DFT results

At the r2SCAN level, TiGe [Cmcm, #63] shows a mass density of 6.26 g/cm^3, an energy above the convex hull of competing phases of 39 meV per atom, an atomisation energy per atom of 4.90 eV per atom and a Fermi-level density of states of 0.45 per eV per atom. As measured, TiGe (orthorhombic, Pmm2) has a density of 5.86 g/cm³.